La7CoCl12 [R-3]
functional: r2SCAN+rVV10
electron mass (in the ab plane): 18 m_e
electron mass (along c): 7.1 m_e

Ra<sub>3</sub>Sc<sub>2</sub>UO<sub>9</sub> [P-3m1, No. 164]
functional: DFT-r2SCAN
electron mass (along c): 25 m_e

NdSb5O12 [R-3m]
functional: DFT-r2SCAN
electron mass (in the ab plane): 1.3 m_e
electron mass (along c): 1.8 m_e

Sr2InIO6 [C2/m]
functional: DFT-r2SCAN
electron mass (at 6° from c): 0.37 m_e
electron mass (along b): 0.41 m_e
electron mass (at 6° from the normal to the bc plane): 0.44 m_e

Rb<sub>2</sub>CaEuP<sub>2</sub> [P-4m2, No. 115]
functional: r2SCAN+rVV10
electron mass (in the ab plane): 0.40 m_e
electron mass (along c): 0.64 m_e

C8H12N2S4 [P21/c]
functional: r2SCAN+rVV10
electron mass (along b): 2.0 m_e
electron mass (at 6° from [10−1]): 3.1 m_e
electron mass (at 22° from the normal to the bc plane): 6.0 m_e

Bi2MgSnO6 [P21/c]
functional: DFT-r2SCAN
electron mass (at 16° from c): 0.43 m_e
electron mass (at 16° from the normal to the bc plane): 0.88 m_e
electron mass (along b): 2.0 m_e

CrTa<sub>2</sub>O<sub>5</sub>N [Pc, No. 7]
functional: r2SCAN+U
electron mass (at 7° from the normal to the ab plane): 1.0 m_e
electron mass (along b): 1.6 m_e
electron mass (at 7° from a): 1.7 m_e

C<sub>9</sub>H<sub>5</sub>N<sub>3</sub>S [P-1, No. 2]
functional: r2SCAN+rVV10
electron mass (at 13° from the normal to the ab plane): 2.2 m_e
electron mass (at 13° from b): 7.3 m_e
electron mass (at 20° from the normal to the bc plane): 16 m_e

C14H17NO2S3 [P-1]
functional: r2SCAN+rVV10
electron mass (at 15° from b): 10 m_e
electron mass (at 16° from the normal to the ab plane): 25 m_e
electron mass (at 18° from the normal to the bc plane): 32 m_e

Li2CuO2 [Immm]
functional: DFT-r2SCAN
electron mass (along a): 2.4 m_e
electron mass (along c): 8.9 m_e
electron mass (along b): 35 m_e

XeNO3F [P21/c]
functional: r2SCAN+rVV10
electron mass (at 32° from a): 2.1 m_e
electron mass (at 32° from the normal to the ab plane): 4.1 m_e
electron mass (along b): 5.9 m_e

BaCdP [C2/m, No. 12]
functional: r2SCAN+rVV10
electron mass (along b): 0.23 m_e
electron mass (at 2° from [10−1]): 0.32 m_e
electron mass (at 26° from [101]): 1.3 m_e

NiNpSn2O8 [Cmmm]
functional: r2SCAN+U
electron mass (along b): 2.0 m_e
electron mass (along a): 3.6 m_e

Ba<sub>3</sub>Sc<sub>2</sub>UO<sub>9</sub> [P-3m1, No. 164]
functional: DFT-r2SCAN
electron mass (along c): 27 m_e

C10H22Cl6Ga2Se2 [P-1]
functional: r2SCAN+rVV10
electron mass (at 20° from [1−10]): 1.1 m_e
electron mass (at 21° from [11−1]): 1.4 m_e
electron mass (at 9° from [101]): 1.8 m_e

CaMg2Ti2O7 [Cmc21]
functional: DFT-r2SCAN
electron mass (along c): 0.63 m_e
electron mass (along b): 0.83 m_e
electron mass (along a): 47 m_e

C<sub>6</sub>H<sub>18</sub>O<sub>8</sub>P<sub>2</sub>Zn [C2/c, No. 15]
functional: r2SCAN+rVV10
electron mass (along b): 0.93 m_e
electron mass (at 3° from c): 0.95 m_e
electron mass (at 3° from the normal to the bc plane): 7.5 m_e

CsTl<sub>2</sub>VCl<sub>6</sub> [R-3, No. 148]
functional: r2SCAN+U+rVV10
electron mass (in the ab plane): 14 m_e
electron mass (along c): 4.1 m_e

LaCrTaO<sub>6</sub> [P-31c, No. 163]
functional: r2SCAN+U
electron mass (in the ab plane): 1.9 m_e
electron mass (along c): 4.0 m_e

Rb<sub>3</sub>Na(SeO<sub>3</sub>)<sub>2</sub> [P-3m1, No. 164]
functional: DFT-r2SCAN
electron mass (in the ab plane): 1.5 m_e
electron mass (along c): 1.5 m_e

Fr<sub>2</sub>MoOCl<sub>5</sub> [I4mm, No. 107]
functional: r2SCAN+U+rVV10
electron mass (in the ab plane): 20 m_e
electron mass (along c): 8.9 m_e

Rb4Pm3HoS8 [R-3m]
functional: r2SCAN+rVV10
electron mass (in the ab plane): 0.57 m_e
electron mass (along c): 0.77 m_e

AuGeF<sub>6</sub> [P-1, No. 2]
functional: r2SCAN+rVV10
electron mass (along a): 18 m_e